Simulation summary

PBEsol predicts that Mn2Rh3P [P-3m1] has a mean atomic volume of 13 Å3/atom.